Simulation summary

| Compound | Space group | Theory | Result |
|---|---|---|---|
| ScRu3Ge | #11 | r²SCAN | cell volume V 304.4 Å³; number of formula units Z 4 |
| Rh3BSn | #127 | PBEsol | cell volume V (10 atoms) 137.1 Å³ |
| FrICl2 | #166 | HSE06 | unit cell volume (hexagonal axes) 470.8 Å³; number of formula units Z 3; volume per atom 39.23 Å³ |
| MoRh2Zn | #47 | optB86b-vdW | cell volume V 56.44 Å³; number of formula units Z 1; volume per atom 14.11 Å³ |
| zinc-blende SiGe | - | GFN1-xTB (tight binding) | unit-cell volume 185.2 Å³; number of atoms in the cell 8; volume per atom 23.15 Å³ |
| palladium diarsenide | #58 | r²SCAN | cell volume V (Z = 2) 113.0 Å³ |
| Y2Pd5Si2 | #123 | PBEsol | cell volume V (Z = 1) 150.0 Å³; volume per atom 16.66 Å³ |
| Sn3SiO8 | R-3 | optB88-vdW | cell volume V (hexagonal axes) 383.8 Å³; number of atoms in the cell 36; volume per atom 10.66 Å³ |
| Rb2Pb2Ge2O9 | #63 | r²SCAN | conventional cell volume 972.6 Å³; number of formula units Z 4; volume per atom 16.21 Å³ |
| UFe2Si2 | #139 | LDA | unit cell volume (10 atoms) 136.4 Å³; volume per atom 13.64 Å³ |
| CaC2-type lutetium dicarbide | #139 | HSE06+D3 | unit cell volume 74.58 Å³; number of formula units Z 2 |
| Au3SnBi2 | #139 | r2SCAN+SOC | unit cell volume 297.5 Å³; number of atoms in the cell 12 |
| Tm2Er7V10Ge10 | Immm | PBE | unit cell volume (Z = 2) 1083 Å³ |
| SiSn | #8 | PBEsol | unit cell volume 428.0 Å³; number of formula units Z 8 |
| A15 Ta3Si | #223 | PET-OMat-S (machine-learned potential) | unit-cell volume (8 atoms) 135.0 Å³ |
| Al4N5H3 | #143 | r²SCAN | conventional cell volume 448.3 Å³; number of formula units Z 4; volume per atom 9.340 Å³ |